Formula	Space group	Case	Functional	Calculated VBM–CBM gap [eV]
GeSi3	R-3	+0.5% biaxial strain in the (0001) plane	vdW-DF-C09	0.00
Ba0.938Ru0.062O	Fm-3m	random alloy	HSE06	1.69
tetragonal V₂MgO₄	I4₁/a	-	GW (G0W0 from r2SCAN)	1.37
monoclinic C₁₀H₁₄N₂O₆	C2	-	HSE06	4.44